Simulation summary

[HSEsol] SrIn2H2 (P-3m1): unit cell volume (Z = 1) = 94.40 Å³, volume per atom = 18.88 Å³